Calculated properties

compound; symmetry; functional; remark; result
CsIn4I5; #87; vdW-DF3-opt2; -; "unit cell volume 884.9 Å³; number of formula units Z 2"
Ti2IrNi3; #166; PET-OMat-S (machine-learned potential); -; "unit cell volume (hexagonal axes, Z = 3) 239.5 Å³; volume per atom 13.31 Å³"
Na2MgSe2; #72; DFT-LDA; -; "unit cell volume 482.0 Å³; number of atoms in the cell 20"
TiNiAl2; #156; SevenNet-l3i5 (machine-learned potential); -; unit cell volume (Z = 1) 59.58 Å³
Li2AgAu5; #21; DFT-LDA; -; unit cell volume (Z = 2) 248.3 Å³
AuAgF6; R-3; WC; doubtful: it relaxed to a cell whose proportions differ from the given one's by over 8%; unit cell volume (hexagonal axes, Z = 3) 332.3 Å³
SnGeBiSb3Te8; #6; PET-OMat-S (machine-learned potential); -; "unit cell volume 449.7 Å³; number of formula units Z 1"
In3PAs2; #44; SevenNet-l3i5 (machine-learned potential); -; "unit cell volume 343.1 Å³; number of atoms in the cell 12; volume per atom 28.59 Å³"
Co2Ga2Se5; #164; BEEF-vdW; -; "unit cell volume 198.5 Å³; number of atoms in the cell 9"
In2MoO6; #150; r2SCAN meta-GGA; -; unit cell volume (27 atoms) 329.7 Å³
Cs2K2OI2; #139; SCAN; -; "unit cell volume 560.3 Å³; number of atoms in the cell 14"
CaMg2As2; #164; DFT (PBEsol); -; unit cell volume (5 atoms) 114.7 Å³
CoRh4Ga5; P4/mmm; r2SCAN meta-GGA; -; unit cell volume (10 atoms) 132.1 Å³
Zr4TiSe5; #12; SevenNet-0 (machine-learned potential); -; unit cell volume (20 atoms) 427.0 Å³
NiSe; P-3m1; r²SCAN+rVV10; -; "unit cell volume 73.76 Å³; number of formula units Z 2"
CaCdCo2Al8; #65; MACE-MPA-0 (machine-learned potential); -; "unit cell volume (24 atoms) 435.7 Å³; volume per atom 18.15 Å³"
hafnium(IV) carbonate; #14; r²SCAN+rVV10; -; unit cell volume (Z = 2) 219.6 Å³
MgOs2O6; #146; HSE06 hybrid DFT; -; unit cell volume (hexagonal axes, Z = 3) 300.5 Å³
YLuO3; #156; DFT (PBE); -; "unit cell volume (5 atoms) 66.83 Å³; volume per atom 13.37 Å³"
Au4SnSb; #123; rev-vdW-DF2; -; "unit cell volume 121.2 Å³; number of formula units Z 1; volume per atom 20.21 Å³"
In2AlBSb4; Amm2; r2SCAN meta-GGA; -; "unit cell volume 465.6 Å³; number of formula units Z 2"
Si3As4; #215; r²SCAN+SOC; -; "unit cell volume (Z = 1) 151.1 Å³; volume per atom 21.59 Å³"
InAl4As3Sb2; #8; DFT (PBEsol); -; "unit cell volume 523.0 Å³; number of formula units Z 2"
Ge5SiN8; #216; PET-OMat-S (machine-learned potential); -; "unit cell volume (56 atoms) 555.4 Å³; volume per atom 9.918 Å³"
La2Cu3Si; #25; SevenNet-l3i5 (machine-learned potential); -; "unit cell volume 126.9 Å³; number of atoms in the cell 6"
LaIr2Zn2; #139; vdW-DF3-opt2; -; "unit cell volume (Z = 2) 183.8 Å³; volume per atom 18.38 Å³"
Fe4Al3GaGe4; #107; HSE06 hybrid DFT; -; unit cell volume (24 atoms) 335.6 Å³
Li3Ni2Cr3O8; #22; r²SCAN+U; -; unit cell volume (Z = 4) 560.6 Å³
BaAuP; P63/mmc; vdW-DF3-opt2; -; unit cell volume (Z = 2) 153.4 Å³
HfCu3S4; #215; r2SCAN meta-GGA; -; "unit cell volume 169.4 Å³; number of formula units Z 1"
Pb3Y2MoO9; #164; r2SCAN meta-GGA; -; "unit cell volume (15 atoms) 227.0 Å³; volume per atom 15.13 Å³"
InAl4N5; I-4m2; r²SCAN+D3(BJ); -; "unit cell volume 224.6 Å³; number of formula units Z 2"